We ran r²SCAN on Li2Ba2UO6 in R-3m and found that its heat of formation is -2.97 eV/atom. We ran r2SCAN+rVV10 on C2H2CdClN3 in C2/c and found that its heat of formation is -0.20 eV/atom. When Ga5GeBiAs3 in Cm is calculated with r²SCAN, the heat of formation is -0.22 eV/atom. When RbCoCrF6 in C2/m is calculated with r2SCAN+U, the heat of formation is -2.86 eV/atom. We ran HSE on YNaOS in R-3m and found that its heat of formation is -2.45 eV/atom. When Pd2AgS3 in P-3m1 is calculated with r2SCAN+SOC, the heat of formation is -0.34 eV/atom. We ran r2SCAN+rVV10 on ScCr5Te9 in P6322 and found that its heat of formation is -0.53 eV/atom. We ran r2SCAN+U on La3BiMn8O20 in Pm and found that its heat of formation is -2.43 eV/atom. We ran LDA on HfRhP in F-43m and found that its heat of formation is -1.06 eV/atom. We ran r²SCAN on CaLa2Y in R3m and found that its heat of formation is 0.03 eV/atom. We ran r²SCAN on Pt5Cu4Al in P4/mmm and found that its heat of formation is -0.37 eV/atom. We ran r²SCAN on AgHgRhF6 in P-31c and found that its heat of formation is -1.60 eV/atom.